Calculated properties

Formula; Symmetry; System; Theory; Remark; Result; experiment
Ca2MgBi2; Cmc2_1; -; r2SCAN+rVV10; -; "E_hull 0.0 meV/atom; cohesive energy E_c 3.17 eV/atom; density ρ 5.60 g/cm^3; DFT+SOC formation energy -0.873 eV/atom"; -
Li3Sr2PaSe6; C2/m; -; r2SCAN+rVV10 shifted to the HSE06 gap; -; "calculated energy difference ΔE (absorption onset minus band gap) 0.17 eV; photon energy at which the direct absorption coefficient reaches 10 μm⁻¹ 3.19 eV; α_direct at λ = 589 nm 0.00 per μm; η_max of an ideal 0.5 μm thick solar cell (direct transitions only) 5.3 %"; -
amorphous GaGeSe (atomic ratio Ga:Ge:Se = 5:25:70); -; -; r2SCAN+rVV10; "a learned potential made the glass; this method failed its lab check; its conductivities tend to be low"; "Allen–Feldman thermal conductivity κ_AF at T = 100 K 0.132 W/(m K); Allen–Feldman thermal conductivity κ_AF at T = 150 K 0.142 W/(m K); Allen–Feldman thermal conductivity κ_AF at T = 200 K 0.146 W/(m K); Allen–Feldman thermal conductivity κ_AF at T = 250 K 0.149 W/(m K); Allen–Feldman thermal conductivity κ_AF at T = 400 K 0.152 W/(m K); Allen–Feldman thermal conductivity κ_AF at T = 500 K 0.152 W/(m K)"; -
CsNaTlSb; R3m; -; DFT-HSE06; -; calculated E_g 1.1 eV; -
ScAuZn2; Fm-3m; -; DFT-HSE06; -; calculated E_g 0.0 eV; -
Zr13In3; Amm2; -; DFT-r2SCAN; -; "N_4d(E_F) of Zr in states/(eV·Zr atom) 1.04; N_5s(E_F) of In in states/(eV·In atom) 0.026; N_5p(E_F) of In in states/(eV·In atom) 0.34"; -
AgZn2GaSe4; I-42m; zinc-on-silver antisite defect (Zn_{Ag}), in the growth environment that most promotes this defect; r2SCAN with HSE06 band edges; -; defect formation enthalpy with the Fermi energy at midgap 0.15 eV; -
Ca3TaNb3N8; R-3m; -; DFT-r2SCAN; -; "mean Ca Bader volume 11.6 Å³; mean Ta Bader volume 9.7 Å³; mean Nb Bader volume 10.5 Å³; mean N Bader volume 14.3 Å³"; -
jeppeite (K2Ti6O13); -; -; BSE on r2SCAN; -; "linear dichroism in O K-edge XAS 4.19 Mb; BSE depth of the lowest-energy O K-edge XAS peak below the CBM 1.3 eV"; -
SrMn(AsO4)2; C2/m; -; r2SCAN+U; -; "effective hole mass parallel to b 2.6 m_0; hole effective mass m_h* at 17° to the [10−1] axis 6.3 m_0; hole effective mass m_h* at 21° to the [101] axis 17 m_0"; -
LaAgGeTe3; P2_1/m; -; r2SCAN+rVV10; -; "Ag phonon band center 88 cm^-1; La phonon band center 96 cm^-1; Ge phonon band center 97 cm^-1; Te phonon band center 95 cm^-1"; -
NaCl-type CeN; -; +1% isotropic strain within the (111) plane; DFT (LDA); -; calculated E_g 0.0 eV; unstrained CeN (Fm-3m): band gap 0 eV (a metal, no gap)
SrMgRhZn2; P4/mmm; -; DFT-r2SCAN; -; "bare intraband plasma frequency ħω_p 4.55 eV; lowest plasmon energy 11.73 eV; α_s (opaque sample) 54 %; T_vis of a 10 nm film 38 %; hyperbolic bandwidth 0.00 eV; average interband ε₂ between 800 and 2500 nm 6.6"; -
ScNb3Mn8; Cm; -; DFT-r2SCAN; -; "log-log slope of magnetic moment versus volume 1.53; bulk modulus −V(∂P/∂V) 94.0 GPa"; -
SrF2(110)/CsPbCl3(110) interface; -; -; r2SCAN+rVV10; -; "separation work 0.409 J/m²; shortest nearest-neighbour distance across the interface 2.67 Å; interface dipole -1.47 eV"; -
TlV5S8; Cm; -; DFT-r2SCAN; -; "high-frequency edge of the phonon DOS 410 cm^-1; highest longitudinal-optic mode frequency at the Brillouin zone centre 410 cm^-1; DOS-weighted average phonon frequency ω_av 228 cm^-1; equivalent Debye temperature for the first phonon frequency moment 438 K; largest gap in the phonon spectrum 0 cm^-1; ZPE 42.4 meV/atom"; -
YSeF; P-6m2; -; DFT-r2SCAN; -; "slope of E_g versus pressure -12.8 meV/GPa; calculated band gap volume deformation potential 1.25 eV; calculated dE_g^dir/d ln V 1.25 eV; bulk modulus −V(∂P/∂V) 98.2 GPa"; -
MgLaNi2P2; P-3m1; -0.5% isotropic strain within the (11-20) plane; DFT-PBEsol; -; lowest zone-center optical phonon frequency (negative if imaginary) 120.5 cm^-1; -
Sr3MnFeO7; I4mm; -; r2SCAN+U; -; ΔH_f -2.5 eV/atom; -
C14 Laves phase LuRe2; -; -; DFT-r2SCAN; -; "Drude plasma frequency 4.09 eV; RMS Fermi velocity 4.15 ×10⁵ m/s; resistivity–mean free path product (ρλ) 13.3 ×10⁻¹⁶ Ω m²; minimum plasma energy ħω_p 3.98 eV; maximum plasma energy ħω_p 4.30 eV; product of bulk resistivity and mean free path (ρ_0λ) along the optimal axis 11.7 ×10⁻¹⁶ Ω m²"; -
Ba2CaTaO6; C2/m; +1% biaxial strain in the (001) plane, other dimensions held; DFT-r2SCAN; -; "mean NN distance 2.181 Å; distance from tantalum to the closest atom in its first coordination shell 1.995 Å; longest Ta–neighbour distance in the first coordination sphere 1.996 Å"; -
YBiO3; Pnma; -; DFT-r2SCAN; -; "average second-order on-site IFC of Y atoms 204 N/m; average second-order on-site IFC of Bi atoms 223 N/m; average second-order on-site IFC of O atoms 132 N/m"; -
Ca2PtCuN; P4/mmm; -; DFT-r2SCAN; -; "CIELAB lightness 78; CIE a* -2; yellowness (b*) 1; CIELAB chroma 2"; -
ScPd2AgGa2; P-3m1; -; DFT-r2SCAN; -; "interband ε_2 at 0.5 eV 97; interband ε_2 at 0.75 eV 44; interband ε_2 at 1 eV 27; interband ε_2 at 1.25 eV 17; interband ε_2 at 1.5 eV 15; interband ε_2 at 2 eV 9.7"; -